Calculated properties

AgCu (Pmmn, #59) by r²SCAN+SOC → cell volume V (Z = 2) 58.23 Å³, volume per atom 14.56 Å³